First-principles data

| Compound | Symmetry | Method | ωp [eV] | Root mean square (RMS) electron velocity on the Fermi surface [×10⁵ m/s] | ρλ [×10⁻¹⁶ Ω m²] | Smallest principal plasma frequency [eV] | ħω_p (max) [eV] | Product of bulk resistivity and mean free path (ρ0λ) along the optimal axis [×10⁻¹⁶ Ω m²] |
|---|---|---|---|---|---|---|---|---|
| Ce8Re13B12 | R-3m | DFT (r2SCAN) | 1.54 | 1.25 | 28.5 | 1.53 | 1.55 | 28.4 |
| TaPd6Ga | P4/mmm | DFT (r2SCAN) | 2.48 | 5.06 | 43.8 | 2.39 | 2.53 | 43.0 |